Simulation summary

AgMnF6 (space group #2) was studied in r2SCAN+U, where its Curie temperature equals 48 K, its mean field temperature equals 79 K, its Curie Weiss temperature equals -49 K, its magnon bandwidth equals 42 meV, its spin wave stiffness equals 61 meV Å² and its exchange stiffness equals 0.48 pJ/m.

Within r2SCAN+U, YCrSbO6 (space group P-31c) is found to have a Curie temperature of 18 K, a mean field temperature of 23 K, a Curie Weiss temperature of 23 K, a magnon bandwidth of 8.1 meV, a spin wave stiffness of 27 meV Å² and an exchange stiffness of 0.20 pJ/m.

Within r2SCAN+U, RbV(SO4)2 (space group R-3) is found to have a Curie temperature of 2.0 K, a mean field temperature of 4.2 K, a Curie Weiss temperature of 4.2 K and a magnon bandwidth of 1.6 meV.

Within r2SCAN+U, AcV3(BO3)4 (space group #146) is found to have a Curie temperature of 13 K, a mean field temperature of 18 K, a Curie Weiss temperature of 18 K, a magnon bandwidth of 7.7 meV, a spin wave stiffness of 15 meV Å² and an exchange stiffness of 0.17 pJ/m.

MnFeSi2 (space group #123) was studied in r2SCAN meta-GGA, where its Curie temperature equals 258 K, its mean field temperature equals 339 K, its Curie Weiss temperature equals 339 K and its magnon bandwidth equals 381 meV.

Within r2SCAN meta-GGA, Ti6MnSe2 (space group #189) is found to have a Curie temperature of 356 K, a mean field temperature of 656 K, a Curie Weiss temperature of 656 K and a magnon bandwidth of 237 meV.

Within r2SCAN+U, MgFe4(PO4)4 (space group #6) is found to have a Curie temperature of 66 K, a mean field temperature of 122 K, a Curie Weiss temperature of -143 K, a magnon bandwidth of 18 meV, a spin wave stiffness of 194 meV Å² and an exchange stiffness of 0.54 pJ/m.

Rb2Co3F8 (space group #12) was studied in r2SCAN+U, where its Curie temperature equals 2.3 K, its mean field temperature equals 7.7 K, its Curie Weiss temperature equals 7.7 K and its magnon bandwidth equals 2.4 meV.